DFT results

| Crystal | Symmetry | Method | Remark | Result |
|---|---|---|---|---|
| AlInN2 | P3m1, no. 156 | LDA | - | unit-cell volume (4 atoms) 50.12 Å³; volume per atom 12.53 Å³ |
| SnGeS3 | P21/c, no. 14 | HSE06+D3 | - | unit-cell volume 464.8 Å³; number of atoms in the cell 20; volume per atom 23.24 Å³ |
| InCdRbI4Br2 | C2, no. 5 | HSE | - | unit-cell volume 779.3 Å³; number of atoms in the cell 18 |
| gallium selenide | Fm-3m, no. 225 | LDA | - | unit-cell volume 156.2 Å³; number of atoms in the cell 8 |
| HgMg3S2SeTe | Cm, no. 8 | MACE-MPA-0 (machine-learned potential) | - | unit-cell volume 447.6 Å³; number of atoms in the cell 16; volume per atom 27.97 Å³ |
| BaAg2As2 | P4/mmm | rSCAN | - | unit-cell volume (Z = 1) 120.0 Å³; volume per atom 24.00 Å³ |
| W2NaO4F5 | P1, no. 1 | r2SCAN+rVV10 | - | unit-cell volume 170.0 Å³; number of formula units Z 1 |
| W3ReS8 | P-6m2 | r2SCAN+D3(BJ) | - | unit-cell volume 215.2 Å³; number of atoms in the cell 12 |
| Cr2Se2IBr | Pm, no. 6 | r2SCAN+rVV10 | - | unit-cell volume 147.7 Å³; number of formula units Z 1 |
| Al2In2BiAs2Sb | Pmm2 | LDA | - | unit-cell volume (8 atoms) 226.9 Å³; volume per atom 28.36 Å³ |
| SnSH2 | Cm, no. 8 | r2SCAN+rVV10 | doubtful: it relaxed to a cell whose proportions differ from the given one's by over 8% | unit-cell volume 177.2 Å³; number of formula units Z 2; volume per atom 22.15 Å³ |
| AuPt9Rh2 | P4/mmm, no. 123 | r²SCAN | - | unit-cell volume (12 atoms) 183.5 Å³ |
| zinc oxide | F-43m, no. 216 | r2SCAN+rVV10 | - | unit-cell volume (8 atoms) 94.13 Å³ |
| Al3ZnCu4 | Pmma, no. 51 | r²SCAN | - | unit-cell volume (16 atoms) 205.1 Å³ |
| cobalt monosilicide | F-43m, no. 216 | SevenNet-0 (machine-learned potential) | - | unit-cell volume 137.9 Å³; number of atoms in the cell 8; volume per atom 17.24 Å³ |
| MoVB2 | Pmc21, no. 26 | SevenNet-0 (machine-learned potential) | - | unit-cell volume (8 atoms) 78.57 Å³ |
| NiCaGe | P213, no. 198 | r²SCAN | - | unit-cell volume (Z = 4) 239.0 Å³ |
| spinel cobalt dioxide | - | r²SCAN | - | unit-cell volume (Z = 16) 485.8 Å³; volume per atom 10.12 Å³ |
| NbSi4C5 | Imm2, no. 44 | GGA-PBEsol | - | unit-cell volume (Z = 2) 220.2 Å³ |
| C13H14N2O6 | P1 | r2SCAN+rVV10 | - | unit-cell volume 321.3 Å³; number of formula units Z 1 |
| Sn2GeC5 | Imm2, no. 44 | GGA-PBEsol | - | unit-cell volume 435.7 Å³; number of formula units Z 4 |
| Zn3Mg3SeTe5 | P3m1, no. 156 | r²SCAN | - | unit-cell volume 360.5 Å³; number of formula units Z 1 |
| Ca2Pd2In | C2/c | PET-OMAD-S (machine-learned potential) | - | unit-cell volume 446.5 Å³; number of atoms in the cell 20; volume per atom 22.32 Å³ |
| Mn2PAs | P-6m2, no. 187 | GGA-PBEsol | - | unit-cell volume 54.42 Å³; number of formula units Z 1 |
| AlB5N3As3 | Amm2, no. 38 | GFN1-xTB (tight binding) | doubtful: it relaxed to a cell whose proportions differ from the given one's by over 8% | unit-cell volume 301.0 Å³; number of atoms in the cell 24 |
| nickel(III) phosphate | C2/c, no. 15 | r²SCAN | - | unit-cell volume 238.6 Å³; number of atoms in the cell 24 |
| HgLiCsF6 | P3m1, no. 156 | HSE | - | unit-cell volume 185.9 Å³; number of atoms in the cell 9 |
| FeCr7Mn3Si5 | R3m, no. 160 | GGA-PBEsol | doubtful | unit-cell volume (hexagonal axes) 542.7 Å³; number of formula units Z 3; volume per atom 11.31 Å³ |
| melilite-type CuBa2Ge2O7 | - | r²SCAN | - | unit-cell volume 392.6 Å³; number of atoms in the cell 24 |
| LaSi2 | P6/mmm | GGA-PBEsol | - | unit-cell volume 63.02 Å³; number of formula units Z 1; volume per atom 21.01 Å³ |
| Lu7Pt16Cu7BeZn | Imm2 | r²SCAN | - | unit-cell volume 1005 Å³; number of formula units Z 2; volume per atom 15.70 Å³ |
| Ir2VTa | I4mm, no. 107 | GGA-PBEsol | - | unit-cell volume 466.9 Å³; number of atoms in the cell 32 |